Simulation summary

Within r²SCAN, MnTiW<sub>2</sub> (space group F-43m, #216) is found to have a nearest-neighbour bond length d(Ti–Mn) of 2.69 Å, a nearest-neighbour bond length d(Ti–W) of 2.69 Å and a nearest-neighbour spacing d(W–W) of 2.69 Å.
Within r²SCAN, CaSi<sub>3</sub> (space group I4/mmm, #139) is found to have a real part of the dielectric function at 633 nm of -3.7 and an imaginary part of the relative permittivity at 633 nm of 23.
FeNbTe<sub>2</sub> (space group P2<sub>1</sub>/c, #14) was studied in r2SCAN+rVV10, where its percentage of solar radiation absorbed by an opaque slab equals 58 %, its T<sub>lum</sub> (film thickness 10 nm) equals 32 %, its hyperbolic bandwidth equals 0.00 eV and its mean interband ε″ (800–2500 nm) equals 16.
Within r2SCAN+rVV10, SnW<sub>3</sub> (space group Pm-3n, #223) is found to have a volume of 16.6 Å^3/atom.
AuMgO<sub>2</sub> (space group P-1, #2) was studied in r²SCAN, where its electron effective mass in a direction tilted 4 degrees from the perpendicular to the ab plane equals 0.32 m₀, its electron effective mass along a direction 4° from [1−10] equals 0.56 m₀ and its electron effective mass along a direction 17° from [110] equals 9.4 m₀.
Within HSE06, CuF<sub>6</sub>Sr (space group P-1, #2) is found to have an ε<sub>∞</sub> of 3.50, an index of refraction of 1.87, a refractive index anisotropy (Δn) of 0.247, a reflectivity below the band gap of 0.092 and an electronic polarizability of 10.5 Å³ per formula unit.
Within r2SCAN+rVV10, In(NH3)F3 (space group Aem2) is found to have a ⟨q<sub>Bader</sub>⟩(In) of 2.15 e, a ⟨q<sub>Bader</sub>⟩(N) of -1.21 e, a ⟨q<sub>Bader</sub>⟩(H) of 0.47 e and a ⟨q<sub>Bader</sub>⟩(F) of -0.78 e.
Nb<sub>2</sub>RuV (space group P4/mmm, #123) was studied in r²SCAN, where its ħω_p (intraband, unscreened) equals 5.30 eV, its lowest bare plasma energy over all polarisations equals 4.58 eV, its ħω of the lowest plasmon equals 10.89 eV, its plasmonic FOM (−Re ε/Im ε) at 633 nm equals 0.11, its percentage of solar radiation absorbed by an opaque slab equals 36 % and its T<sub>lum</sub> (film thickness 10 nm) equals 18 %.
Within r²SCAN, Al<sub>8</sub>TiZr<sub>3</sub> (space group R3m, #160) is found to have a DOS at E<sub>F</sub> of 0.21 per eV per atom.
BeCl<sub>12</sub>Zr<sub>6</sub> (space group P-1, #2) was studied in r²SCAN, where its density equals 3.12 g/cm3, its signed distance to the hull of all other phases (positive above) equals 10 meV per atom and its E<sub>coh</sub> equals 4.71 eV atom⁻¹.
CuPdP2O7 (space group C2) was studied in HSE06, where its computed band gap E<sub>g</sub> equals 3.24 eV.
Within MACE-MPA-0 (machine-learned potential), MnPPd (space group P4/nmm, #129) is found to have a lowest zone-centre optic mode frequency (negative when imaginary) of 54.57 cm^-1.
Within DD-RSH-CAM, a carbon vacancy in C<sub>20</sub>H<sub>4</sub>F<sub>10</sub>O<sub>6</sub> (space group P2<sub>1</sub>/c, #14) (4e site (0.33, 0.7, 0.42)) is found to have a charge-state transition level (0/−1) referenced to the VBM of 5.08 eV and a charge-state transition level (0/−1) under the CBM of 1.88 eV.
Within r²SCAN, a pair made of a lithium dopant on a gallium site and a cadmium dopant on a gallium site in GaN (remark: the host may rearrange around Cd_Ga–Li_Ga(0)) is found to have a charge-state transition level (0/−2) referenced to the VBM of 0.44 eV.
Within r2SCAN+rVV10, InNa<sub>3</sub>S<sub>3</sub> (space group C2/c, #15) is found to have a valence-band separation E<sub>v1</sub> − E<sub>v2</sub> of 0.00 eV.
Within r2SCAN+SOC, Bi<sub>2</sub>In<sub>2</sub>OS<sub>5</sub> (space group P1, #1) (-2.25% biaxial (010) strain at constant perpendicular cell length) is found to have an energy difference ΔE with respect to the unstrained lattice of 11.53 meV per atom and an average of the two in-plane principal stresses (tension taken as positive) of -3.690 GPa.
La<sub>6</sub>S<sub>3</sub>Se<sub>2</sub>Si (space group C2/m, #12) was studied in r2SCAN+rVV10, where its interband imaginary permittivity ε″ at 3 eV equals 4.6 and its interband imaginary permittivity ε″ at 5 eV equals 6.3.
Ag3Tl3Te5Se (space group Cm) was studied in r²SCAN, where its mean separation ⟨d⟩ between selenium and its 6 closest neighbors equals 2.923 Å and its mean separation ⟨d⟩ between tellurium and its 6 closest neighbors equals 3.048 Å.
Within r²SCAN, BaYbZn2Sn2 (space group P-3m1) is found to have a ħω_p (intraband, unscreened) of 2.88 eV, a lowest bare plasma energy over all polarisations of 1.80 eV, a ħω of the lowest plasmon of 11.32 eV, a percentage of solar radiation absorbed by an opaque slab of 51 %, a T<sub>lum</sub> (film thickness 10 nm) of 21 % and a hyperbolic bandwidth of 0.00 eV.
GeS<sub>2</sub>Sr (space group Pmc2<sub>1</sub>, #26) was studied in HSE06, where its computed band gap E<sub>g</sub> equals 1.36 eV.
Within vdW-DF-C09, Al<sub>4</sub>CoNi<sub>2</sub>Rh (space group Pmmm, #47) is found to have a volume of 12.2 Å^3/atom.
BaCa<sub>2</sub>F<sub>8</sub> (space group C2/m, #12) was studied in HSE06, where its computed band gap E<sub>g</sub> equals 2.84 eV.
Au<sub>4</sub>InPd (space group P-1, #2) was studied in SCAN+rVV10, where its density of states N(E) averaged over approximately E<sub>F</sub> ± 0.4 eV equals 0.320 states/eV per atom.
GaTeY<sub>2</sub>(0 0 1) (space group Cmcm, #63) (6.2 Å slab) was studied in LDA, where its work function equals 3.34 eV.
MnInSnCl5 (space group C2/c) was studied in r2SCAN+U+rVV10, where its volume equals 30.1 Å^3/atom.
Within r2SCAN-L, NNbTa (space group P31m, #157) is found to have a volume of 13.5 Å^3/atom.
Within r²SCAN, Ag<sub>6</sub>Al<sub>2</sub>Sr (space group P4/mmm, #123) is found to have a ħω_p (intraband, unscreened) of 5.53 eV, a lowest bare plasma energy over all polarisations of 4.99 eV, a ħω of the lowest plasmon of 7.99 eV, a plasmonic FOM (−Re ε/Im ε) at 633 nm of 1.5, a percentage of solar radiation absorbed by an opaque slab of 23 % and a T<sub>lum</sub> (film thickness 10 nm) of 37 %.
Within r²SCAN, Ca<sub>5</sub>Pb<sub>3</sub> (space group P6<sub>3</sub>/mcm, #193) is found to have a ρλ along the worst axis of 70.5 ×10⁻¹⁶ Ω m².
Within r²SCAN, Fe<sub>2</sub>Rh<sub>3</sub> (space group I4/mmm, #139) is found to have a DOS at E<sub>F</sub> of 0.27 per eV per atom.
Within HSE06, CsHSn (space group Ama2, #40) ([010], [100] shear strain component = +0.75%) is found to have a lowest zone-centre optic mode frequency (negative when imaginary) of 31.53 cm^-1.
Within r²SCAN, PbSiS2Se2 (space group C2) is found to have a lowest zone-centre optic mode frequency (negative when imaginary) of 46.45 cm^-1, a lattice thermal conductivity at 300 K, averaged over x, y and z of 2.047 W m⁻¹ K⁻¹ and a mean phonon thermal conductivity κ<sub>ph</sub> at 300 K, excluding phonon-isotope scattering of 2.073 W m⁻¹ K⁻¹.
RuRhPd2 (space group R3m) was studied in r²SCAN, where its shear modulus μ equals 83.7 GPa, its modulus of elasticity equals 224 GPa, its Poisson's coefficient ν equals 0.34, its density equals 12.1 g/cm3, its bulk modulus equals 233 GPa and its A^U equals 0.51.